First-principles data

SrPt3Ga2 (P6/mmm) / DFT-HSE06 / cell volume V (Z = 1) 110.5 Å³
Ba2 S1 Te1 (P4/mmm, no. 123) / DFT (LDA) / cell volume V (4 atoms) 145.0 Å³
Co2Al2Ge (P-3m1) / SevenNet-0 (machine-learned potential) / cell volume V (Z = 1) 67.25 Å³
Ru3 Sb2 Ti2 (R3m, no. 160) / DFT-HSE06 / cell volume V (hexagonal axes, 21 atoms) 346.6 Å³
hexagonal gadolinium oxide / DFT-PBE / cell volume V (5 atoms) 72.34 Å³
Be1 Na1 Sb1 (P6̄m2, no. 187) / DFT-r2SCAN / cell volume V 71.13 Å³ / number of atoms in the cell 3
C1 Hf1 W1 (P3m1, no. 156) / DFT-r2SCAN / cell volume V 41.98 Å³ / number of formula units Z 1
Cl1 I3 Mg1 Rb2 (Immm, no. 71) / DFT-r2SCAN / cell volume V 544.9 Å³ / number of formula units Z 2